Simulation summary

TlAgTe (100) [Pnma] contacted by Ta2C (10-10) [P-3m1] by r2SCAN+rVV10 with HSE06 band edges (remark: this method failed a lab check: a barrier's change between two metals on one substrate) -> n-type SBH 0.659 eV, p-type SBH 0.221 eV
GeTe (111) [Fm-3m] contacted by Ti2AlC (0001) [P63/mmc] by r2SCAN+rVV10 with HSE06 band edges (remark: this method failed a lab check: a barrier's change between two metals on one substrate) -> n-type SBH 0.01 eV, p-type SBH 0.28 eV
Pt/GaAs (001) interface by r2SCAN with HSE06 band edges (remark: this method failed a lab check: a barrier's change between two contacts on one III–V crystal; this method failed a lab check: a barrier's change between two nitrides or other such compounds on Si or Ge) -> n-type SBH 0.856 eV, p-type SBH 0.370 eV; vs experimental value: Pt on GaAs: Schottky barrier for electrons 0.97 eV (film, 1e+16 carriers per cm³, 298 K, n-type epilayer, effective barrier without image-force correction, Pt electron-beam deposited at 10 A/s unshielded from stray electrons, ideality factor 1.05, I-V), Schottky barrier for holes 0.48 eV (p-type, vacuum-cleaved surface, capacitance-voltage)
Sb/c-BN (001) interface by r2SCAN with HSE06 band edges (remark: this method failed its lab check) -> n-type SBH 2.81 eV, p-type SBH 2.97 eV
film of amorphous Nd0.7Al0.3O1.5 on GaN by r2SCAN with hybrid band edges (remark: a learned potential made the glass; this method failed a lab check: barrier for electrons; 4f levels left out) -> CBO (insulator − the semiconductor) 1.661 eV
Ir(111) on CaSnO3(001) (orthorhombic perovskite structure) by r2SCAN+rVV10 with HSE06 band edges -> n-type SBH 1.22 eV
SrS2 (112) [I4/mcm] contacted by Tl (10-10) [P63/mmc] by r2SCAN+rVV10 with HSE06 band edges (remark: this method failed a lab check: a barrier's change between two metals on one substrate) -> n-type SBH 1.12 eV, p-type SBH 1.26 eV
KPrTe2 (10-14) [R-3m] contacted by TiTc (100) [Pm-3m] by r2SCAN+rVV10 with HSE06 band edges (remark: this method failed a lab check: a barrier's change between two metals on one substrate; 4f levels left out) -> n-type SBH 0.54 eV, p-type SBH 1.06 eV
BaMg2As2 (0001) [P-3m1] contacted by NbGa3 (001) [I4/mmm] by r2SCAN+rVV10 with HSE06 band edges (remark: this method failed a lab check: a barrier's change between two metals on one substrate) -> n-type SBH 0.14 eV, p-type SBH 1.43 eV
Ir(001) on In2O3(11−20) (corundum structure) by r2SCAN+rVV10 with HSE06 band edges -> n-type SBH -0.03 eV
NdS2 (100) [P21/c] contacted by Ta2Si (101) [I4/mcm] by r2SCAN+rVV10 with HSE06 band edges (remark: this method failed a lab check: a barrier's change between two metals on one substrate; 4f levels left out) -> n-type SBH -0.35 eV, p-type SBH 1.37 eV
GaBO3 (10-11) [R-3c] contacted by RuO2 (100) [P42/mnm] by r2SCAN+rVV10 with HSE06 band edges (remark: this method failed a lab check: a barrier's change between two metals on one substrate) -> n-type SBH 3.26 eV, p-type SBH 3.05 eV
monolayer phosphorene on NbN(100) by r2SCAN+rVV10 with HSE06 band edges (remark: this method failed a lab check: a barrier's change between two contacts, against spectra) -> n-type SBH 0.103 eV, p-type SBH 1.414 eV
KNO3 (11-20) [R3m] contacted by MgCu2 (111) [Fd-3m] by r2SCAN+rVV10 with HSE06 band edges (remark: this method failed a lab check: a barrier's change between two metals on one substrate) -> n-type SBH 0.55 eV, p-type SBH 4.51 eV
TiSb2/ZnO (10-10) interface by r2SCAN with HSE06 band edges (remark: this method failed its lab check) -> n-type SBH -0.47 eV, p-type SBH 2.97 eV
MgO (100) [Fm-3m] contacted by BaNb7O9 (001) [P4/mmm] by r2SCAN+rVV10 with HSE06 band edges (remark: this method failed a lab check: a barrier's change between two metals on one substrate) -> n-type SBH 3.19 eV, p-type SBH 3.51 eV
Fm-3m Co2MnSi(111) on Fd-3m C(111) by r2SCAN+rVV10 with HSE06 band edges (remark: this method failed a lab check: a barrier's change between two metals on one substrate) -> n-type SBH 4.01 eV, p-type SBH 1.29 eV
Cr3Si on GaAs(001) by r2SCAN with HSE06 band edges (remark: this method failed a lab check: a barrier's change between two contacts on one III–V crystal; this method failed a lab check: a barrier's change between two nitrides or other such compounds on Si or Ge) -> n-type SBH 0.519 eV, p-type SBH 0.707 eV
MoNi3/GaN (000-1) interface by r2SCAN with HSE06 band edges (remark: this method failed its lab check) -> n-type SBH 1.46 eV, p-type SBH 1.69 eV
Al on BP(110) by r2SCAN with HSE06 band edges (remark: this method failed a lab check: a barrier's change between two contacts on one III–V crystal; this method failed a lab check: a barrier's change between two nitrides or other such compounds on Si or Ge) -> n-type SBH 1.50 eV, p-type SBH 0.445 eV
Fm-3m ErSb(100) on Amm2 BaTiO3(100) by r2SCAN+rVV10 with HSE06 band edges (remark: this method failed a lab check: a barrier's change between two metals on one substrate; 4f levels left out) -> n-type SBH 0.17 eV, p-type SBH 3.35 eV
PdSn/O-terminated diamond (001) interface by r2SCAN with HSE06 band edges (remark: this method failed its lab check) -> n-type SBH 2.89 eV, p-type SBH 2.41 eV
Pm-3m CoAl(110) on F-43m ZnS(110) by r2SCAN+rVV10 with HSE06 band edges (remark: this method failed a lab check: a barrier's change between two metals on one substrate) -> n-type SBH 0.410 eV, p-type SBH 2.99 eV
ZrZn/4H-SiC (0001) interface by r2SCAN with HSE06 band edges (remark: this method failed its lab check) -> n-type SBH 1.27 eV, p-type SBH 1.86 eV
YSb on 4H-SiC(0001) by r2SCAN with HSE06 band edges (remark: this method failed its lab check) -> n-type SBH 1.26 eV, p-type SBH 1.88 eV
C (100) [Fd-3m] contacted by Nb4N5 (001) [I4/m] by r2SCAN+rVV10 with HSE06 band edges (remark: this method failed a lab check: a barrier's change between two metals on one substrate) -> n-type SBH 4.20 eV, p-type SBH 1.10 eV
Ta(110) on HfO2(101) (tetragonal zirconia structure) by r2SCAN+rVV10 with HSE06 band edges -> n-type SBH 2.00 eV
film of amorphous Ga0.5La0.5O1.09N0.27 on 4H-SiC by r2SCAN with hybrid band edges (remark: a learned potential made the glass; this method failed a lab check: barrier for electrons) -> CBO (insulator − the semiconductor) -0.02 eV
In(101) on SrHfO3(001) (orthorhombic perovskite structure) by r2SCAN+rVV10 with HSE06 band edges -> n-type SBH 1.86 eV
Ti2Cu3/GaAs (110) interface by r2SCAN with HSE06 band edges (remark: this method failed its lab check) -> n-type SBH 0.46 eV, p-type SBH 0.76 eV
ZrSiSe contact to ML MoSi2N4 by r2SCAN+rVV10 with HSE06 band edges (remark: this method failed a lab check: a barrier's change between two contacts, against spectra) -> n-type SBH 1.326 eV, p-type SBH 1.051 eV
InSe (0001) [P-6m2] contacted by TiW (111) [Fd-3m] [bcc (111)] by r2SCAN+rVV10 with HSE06 band edges (remark: this method failed a lab check: a barrier's change between two metals on one substrate) -> n-type SBH 0.628 eV, p-type SBH 0.474 eV